Calculated properties

[r2SCANh] Bi2 Mo2 O9 [Pbcn, No. 60]: calculated band gap = 3.36 eV; vs experiment: Bi2 Mo2 O9 (P21/c): optical gap 2.7 eV (direct transition assumed, diffuse reflectance Tauc plot)
[r2SCAN] Co1 Ru3 [P-6m2, No. 187], at 600 K: cubic forces at classical thermal displacements percent of harmonic = 20, four phonon percent of heat carrying phonons scattering = 24, tunnelling percent of conductivity = 3
[HSE06+D3] Kr [Fm-3m, No. 225], at 1.5 GPa: lattice constant a = 5.426 Å, density = 3.485 g/cm³, mean distance to the nearest neighbour = 3.836 Å, shortest distance from Kr to its first shell of neighbours = 3.836 Å, longest distance from Kr to its first shell of neighbours = 3.836 Å, change in volume = -26.80 %; vs experiment: Kr (fcc, Fm-3m) at ambient pressure: a = 5.721 Å; Kr (solid, Fm-3m) at ambient pressure: density 3.07 g/cm³ (solidified gas)
[r2SCAN] Cu2 Ge1 S3 [Cmc2_1, No. 36]: shear modulus = 37.1 GPa, Young's modulus = 96.6 GPa, Poisson ratio = 0.30, density = 4.48 g/cm³, hydrostatic bulk modulus = 81.5 GPa, universal anisotropy index = 0.29; vs experiment: Cu2 Ge1 S3 (high-temperature, F-43m): density 4.45 g/cm³
[r2SCAN] Bi1 O3 Sc1 [Pnma, No. 62]: elastic constant (C44) = 53.3 GPa, elastic constant (C55) = 63.9 GPa, elastic constant (C66) = 65.9 GPa
[r2SCAN shifted to the HSE06 gap] Ag1 Pt2 Se3 [P-3m1, No. 164]: refractive index at 589 nm (across c) = 3.61, refractive index at 589 nm (along c) = 4.05
[r2SCAN+rVV10] RbAl(NH2)4 [P4/n]: mean Bader basin volume (Rb) = 26.0 Å³, mean Bader basin volume (Al) = 3.8 Å³, mean Bader basin volume (N) = 18.0 Å³, mean Bader basin volume (H) = 3.4 Å³
[r2SCAN] O7 Pu2 Ti2 [C2/m, No. 12]: energy above hull = 94 meV/atom, cohesive energy = 6.64 eV/atom, density = 6.64 g/cm³, formation energy with spin-orbit coupling = -3.377 eV/atom
[r2SCAN] B1 Cu1 F4 [I-4, No. 82]: calculated band gap = 1.47 eV
[r2SCAN] CaPt2Al2 [I4/mmm], (103) surface, ending in Al over Pt: outer atoms move out from slab middle (Al) = -0.13 Å
[r2SCAN] marcasite-type FeSe2 [Pnnm]: rms displacement along one axis at 298 K (Fe) = 0.056 Å, rms displacement along one axis at 298 K (Se) = 0.059 Å
[r2SCAN] Ba1 Pd1 Zn1 [P6_3/mmc, No. 194]: unscreened plasma energy of free electrons = 4.14 eV, least unscreened plasma energy over polarisations = 3.39 eV, lowest plasmon = 6.20 eV, plasmonic quality −ε1/ε2 at 633 nm = 0.39, sunlight absorbed by an opaque piece = 44 %, daylight through a 10 nm film = 39 %